1. MoSi2-type Al2Os: HSE06 + SOC undoped Seebeck coefficient (600 K) 421 μV/K, undoped Seebeck coefficient (900 K) 286 μV/K
2. trigonal selenium (P3_121, no. 152): HSE06 + SOC undoped Seebeck coefficient (900 K) -69 μV/K